DFT results

Pr4Na5Ge4O16F in I-4
functional: DFT (r2SCAN)
5d orbital population per Pr atom (occupied states): 1.2
VBM-referenced center of mass of the occupied Pr 5d partial DOS: -2.32 eV
4s orbital population per Ge atom (occupied states): 0.6
VBM-referenced center of mass of the occupied Ge 4s partial DOS: -6.06 eV
4p orbital population per Ge atom (occupied states): 1.0
VBM-referenced center of mass of the occupied Ge 4p partial DOS: -3.24 eV

V4O7F5 in P1
functional: r2SCAN+U
3d orbital population per V atom (occupied states): 2.8
VBM-referenced center of mass of the occupied V 3d partial DOS: -4.60 eV
2p orbital population per O atom (occupied states): 4.6
VBM-referenced center of mass of the occupied O 2p partial DOS: -3.67 eV
2p orbital population per F atom (occupied states): 5.6
VBM-referenced center of mass of the occupied F 2p partial DOS: -4.67 eV